DFT results

Formula & Symmetry & Functional & Mean distance from the Ge site to its 4 nearest neighbours [Å] \\
\hline
Zn2GeSeS3 & Cm & HSE06 & 2.257 \\